Computed values

DFT-r2SCAN run on D022 VNi₃, (001) surface, 2 Ni termination above VNi and, on the other side, VNi termination above 2 Ni finished: surface energy averaged over both terminations = 2.88 J m-2, average tensile surface stress (τ_11 + τ_22)/2 = 2.5 N/m
DFT-r2SCAN run on cubic Ni₃CdN [Pm3̄m, cubic], (111) surface, Ni₃Cd termination above N and, on the other side, N termination above Ni₃Cd finished: surface energy averaged over both terminations = 1.67 J m-2, average tensile surface stress (τ_11 + τ_22)/2 = 2.0 N/m